| Compound | Space group | Functional | Formation enthalpy [eV per atom] | measured |
|---|---|---|---|---|
| Sr₂FeH₅F | I4mm | r2SCAN+rVV10 | -1.1 | - |
| RbKMoO4 | C2/m | r²SCAN | -2.3 | - |
| CrP₂ | Cmc2₁ | r²SCAN | -0.3 | - |
| Ni₂OsIr₂Pt | P4/mmm | r²SCAN | 0.0 | - |
| Li₂Mn₂Hg₁₃O₃ | C2/m | r²SCAN | -0.6 | - |
| SrCeScO₄ | Cmc2₁ | r2SCAN+U | -3.6 | - |
| ScInAlN₃ | P3m1 | PBEsol | -1.0 | - |
| Th5O8Te2 | I4/mmm | PBEsol | -3.4 | - |
| WSb₂O₇ | Pc | r²SCAN | -1.8 | - |
| Re3BeAlSi4 | I4mm | r²SCAN | -0.4 | - |
| HfTa2 | P-3m1 | r²SCAN | 0.1 | - |
| BaHgSe₂ | Pmc2₁ | r2SCAN+rVV10 | -1.3 | - |
| CsFe2O3Cl | P6322 | PBE | -1.4 | - |
| Li₄Cu₃AlP₄ | P4̄3m | r²SCAN | -0.5 | - |
| LiLuTl | P6₃/mmc | r²SCAN | -0.3 | - |
| BaCrPa₂N₅ | Immm | r²SCAN | -1.6 | - |
| SrCd₂Sb₂ | P3̄m1 | AM05 | -0.5 | - |
| WRu₂Ag | Fm3̄m | PET-MAD-S 1.6 (machine-learned potential) | 0.3 | - |
| Zr₅Al₂C₃ | R3̄m | r²SCAN | -0.8 | - |
| HfIr₆Ga | Fm3̄m | r²SCAN | -0.4 | - |
| Li₂MnZr₂Br₁₂ | P3̄1m | r2SCAN+rVV10 | -1.5 | - |
| NaCuSe | P4/nmm | r²SCAN | -0.7 | - |
| ErRe₂SiC | Cmcm | r²SCAN | -0.5 | - |
| WTaC | R3m | PBEsol | -0.3 | - |
| TiSnS₂Se₂ | P3m1 | PBE+D3(BJ) | -0.8 | - |
| BaAc₂SeF₆ | P3̄m1 | r2SCANh | -4.2 | - |
| H₂₀Si₁₇O₇F₁₄ | P1 | r2SCAN+rVV10 | -1.5 | - |
| Ra3PbO | Pm-3m | r2SCAN+rVV10 | -1.5 | - |
| PtAuZn2 | P4/mmm | r²SCAN | -0.4 | - |
| Y2ThIrBr3 | P21/m | PBEsol | -1.4 | - |
| CsCl-type TlCl | - | r2SCAN+rVV10 | -1.2 | formation enthalpy = -1.07 eV/atom (298 K) |
| BaSiF₆ | R3̄m | r2SCAN+rVV10 | -3.9 | formation enthalpy = -2894 kJ/mol (298 K) |